Simulation summary

- ScNi<sub>3</sub>B<sub>2</sub> (Imma): DFT (r2SCAN) conventional cell volume (24 atoms) 243.6 Å³
- SnTe<sub>3</sub> (P4/nmm): PET-OMAD-S (machine-learned potential) conventional cell volume 247.4 Å³, number of atoms in the cell 8
- 6H-ZnS (P63mc): PET-OMAD-S (machine-learned potential) conventional cell volume 230.7 Å³, number of formula units Z 6
- TlGaSe (P-3m1): DFT (r2SCAN) conventional cell volume 336.1 Å³, number of formula units Z 4